[r²SCAN+D3(BJ)] SnVS3Se [P3m1]: unit-cell volume = 123.5 Å³, number of atoms in the cell = 6
[AM05] SrAg3Ga2 [P6/mmm]: unit-cell volume (6 atoms) = 122.2 Å³
[r2SCAN] ScCuAlSn [Pmmm]: unit-cell volume (Z = 1) = 71.03 Å³
[r2SCAN] alpha-titanium [P6_3/mmc]: unit-cell volume = 34.61 Å³, number of atoms in the cell = 2, volume per atom = 17.31 Å³